{"formula": "Au5 Cu2 La4", "sg": "P2/m, #10", "xc": "r2SCAN", "volume of the conventional unit cell [Å³]": 266.4, "number of atoms in the cell": 11, "volume per atom [Å³]": 24.22}
{"formula": "Bi1 Ca1 F6", "sg": "C2/m, #12", "xc": "LDA", "volume of the conventional unit cell (Z = 2) [Å³]": 222.2}
{"formula": "CeHg3", "sg": "P63/mmc", "xc": "r2SCAN", "volume of the conventional unit cell [Å³]": 202.6, "number of formula units Z": 2}
{"formula": "C15 ZrZn2", "sg": "Fd-3m, #227", "xc": "MS2", "volume of the conventional unit cell (24 atoms) [Å³]": 388.1}
{"formula": "Al1 Bi1 Cl4 Te1", "sg": "I-4, #82", "xc": "r2SCAN+rVV10", "volume of the conventional unit cell [Å³]": 1709, "number of formula units Z": 8, "volume per atom [Å³]": 30.52}
{"formula": "F1 K2 Sc1 Te2", "sg": "P63/mmc, #194", "xc": "r2SCAN+rVV10", "volume of the conventional unit cell [Å³]": 336.7, "number of formula units Z": 2}
{"formula": "Re1 Sb2 Zr6", "sg": "P-62m, #189", "xc": "r2SCAN", "volume of the conventional unit cell (Z = 1) [Å³]": 197.8}
{"formula": "Mg2 Ni1 O4", "sg": "Imma, #74", "xc": "r2SCAN+U", "volume of the conventional unit cell (Z = 4) [Å³]": 280.6}
{"formula": "C1 Ti1", "sg": "P63/mmc, #194", "xc": "WC", "volume of the conventional unit cell (4 atoms) [Å³]": 42.18}
{"formula": "Mg4 P6 S1 Sb12", "sg": "I-43m, #217", "xc": "r2SCAN+D4", "volume of the conventional unit cell (Z = 2) [Å³]": 1473}
{"formula": "Co1 Fe1 Mn2", "sg": "P4/mmm, #123", "xc": "PBEsol", "volume of the conventional unit cell [Å³]": 43.42, "number of formula units Z": 1, "volume per atom [Å³]": 10.86}
{"formula": "Cs2 F8 Pa1 Rb1", "sg": "I-4m2, #119", "xc": "r2SCAN", "volume of the conventional unit cell (Z = 2) [Å³]": 512.6, "volume per atom [Å³]": 21.36}
{"formula": "Hf1 S2 Te2 Zr1", "sg": "P2/m, #10", "xc": "rVV10", "volume of the conventional unit cell (6 atoms) [Å³]": 164.1}
{"formula": "Cs2ZnSi", "sg": "Cmcm", "xc": "optB88-vdW", "volume of the conventional unit cell (16 atoms) [Å³]": 608.6}
{"formula": "Bi1 Fe1 O6 Pb1 Ti1", "sg": "Imm2, #44", "xc": "PET-OMat-S (machine-learned potential)", "volume of the conventional unit cell (20 atoms) [Å³]": 279.7, "volume per atom [Å³]": 13.98}
{"formula": "S2 Si1", "sg": "Pa-3, #205", "xc": "LDA", "volume of the conventional unit cell (12 atoms) [Å³]": 181.3, "volume per atom [Å³]": 15.11}